First-principles data

When Mg2Pb (Fm-3m) is calculated with LDA, the conventional cell volume is 313.4 Å³ and the number of atoms in the cell is 12.
We ran PBEsol on Hg4S2SeTe (No. 160) and found that its volume of the conventional unit cell (hexagonal axes) is 680.8 Å³, its number of atoms in the cell is 24 and its volume per atom is 28.37 Å³.
When silver bismuth tetraiodide (No. 10) is calculated with r²SCAN+rVV10, the cell volume (6 atoms) is 226.9 Å³.
When Co3NiS6 (R-3) is calculated with PBEsol, the conventional cell volume (hexagonal axes) is 420.5 Å³ and the number of atoms in the cell is 30.
We ran HSE06 on Ca2Li2SeTeF2 (P4mm) and found that its unit-cell volume (8 atoms) is 148.2 Å³.
We ran r2SCAN on CoSc2Si3 (No. 8) and found that its volume of the unit cell is 183.1 Å³, its number of formula units Z is 2 and its volume per atom is 15.26 Å³.
We ran PBEsol on NiMn2Si (No. 119) (remark: doubtful) and found that its conventional cell volume is 86.44 Å³ and its number of atoms in the cell is 8.
We ran r2SCAN on Pd4Pt4Cd (I4/mmm) and found that its volume of the unit cell is 277.9 Å³, its number of atoms in the cell is 18 and its volume per atom is 15.44 Å³.
When YLaLi2Te4 (No. 10) is calculated with AM05, the cell volume is 233.2 Å³ and the number of formula units Z is 1.
We ran LDA on ZnGaAlO4 (No. 160) and found that its cell volume V (hexagonal axes) is 210.8 Å³ and its number of formula units Z is 3.
When Ga4Ti3 (No. 139) is calculated with r2SCAN, the unit cell volume is 223.7 Å³ and the number of formula units Z is 2.
When rubidium hexafluorobismuthate (No. 148) is calculated with PBE, the unit cell volume (hexagonal axes, 24 atoms) is 459.8 Å³ and the volume per atom is 19.16 Å³.
We ran SevenNet-0 (machine-learned potential) on Hf6CO2 (No. 162) and found that its cell volume (9 atoms) is 140.8 Å³.
We ran MS-PBEl on eta-Ti3N2 and found that its unit cell volume (hexagonal axes, 15 atoms) is 168.9 Å³.
When yttrium fluoroselenide (No. 187) is calculated with r²SCAN+rVV10+SOC, the volume of the conventional unit cell is 54.18 Å³ and the number of atoms in the cell is 3.
When Ga3AlMg2Te8 (No. 5) is calculated with PBEsol, the unit cell volume (28 atoms) is 884.4 Å³.
When ZrThN2I2 (No. 59) is calculated with r²SCAN+rVV10, the cell volume is 304.4 Å³ and the number of formula units Z is 2.
When CuEuP (No. 194) is calculated with r2SCAN, the volume of the unit cell is 116.4 Å³, the number of atoms in the cell is 6 and the volume per atom is 19.40 Å³.
When ZnCdGe2As4 (No. 82) is calculated with HSE06, the unit cell volume is 382.8 Å³ and the number of atoms in the cell is 16.
We ran HSE06 on LuTlRb2F6 (No. 4) and found that its unit cell volume is 412.0 Å³ and its number of atoms in the cell is 20.
When Y4Se3S (No. 221) is calculated with r2SCAN, the unit cell volume is 185.8 Å³, the number of atoms in the cell is 8 and the volume per atom is 23.22 Å³.
When AlLaS3 (No. 119) is calculated with PBE, the cell volume (10 atoms) is 262.8 Å³.
When spinel zinc gallate is calculated with vdW-DF-cx, the conventional cell volume (56 atoms) is 585.8 Å³ and the volume per atom is 10.46 Å³.
When Heusler HfPd2Sn (Fm-3m) is calculated with LDA, the unit cell volume (Z = 4) is 269.8 Å³.
When ZrCd3 (Pm-3m) is calculated with PBE, the conventional cell volume is 86.78 Å³, the number of formula units Z is 1 and the volume per atom is 21.70 Å³.
We ran PBEsol on Ta2CuAl5 (P4/mmm) and found that its conventional cell volume is 123.0 Å³ and its number of formula units Z is 1.
When NiMgRb2F6 (No. 123) is calculated with r²SCAN+U, the unit cell volume (10 atoms) is 134.6 Å³.
When rubidium indium molybdate (No. 164) is calculated with PET-MAD-S 1.6 (machine-learned potential), the cell volume is 225.2 Å³ and the number of formula units Z is 1.
We ran r2SCAN on BaGd2Si3O10 (P21/m) and found that its cell volume V (Z = 2) is 444.5 Å³ and its volume per atom is 13.89 Å³.
We ran r²SCAN+D3 on Tl (P63/mmc) and found that its unit cell volume (2 atoms) is 58.62 Å³.
When rhombohedral bismuth triiodide is calculated with PBE+D3, the unit cell volume (hexagonal axes, Z = 6) is 1054 Å³.
We ran r2SCAN on beryllium oxide (No. 62) and found that its volume of the unit cell (Z = 4) is 61.36 Å³ and its volume per atom is 7.670 Å³.